Calculated properties

According to r²SCAN, orthorhombic LaYSiPoO4 in No. 57 has a unit cell volume (Z = 4) of 520.3 Å³ and a volume per atom of 16.26 Å³. According to r²SCAN+rVV10, BaIn2P2 in P63/mmc has a volume of the unit cell of 277.2 Å³ and a number of atoms in the cell of 10. According to r²SCAN, monoclinic CuMoS2 in No. 7 has a volume of the unit cell of 132.6 Å³ and a number of atoms in the cell of 8. At the r²SCAN level, triclinic Ag2HfTiO5 in No. 1 shows a unit-cell volume of 126.0 Å³, a number of formula units Z of 1 and a volume per atom of 14.00 Å³.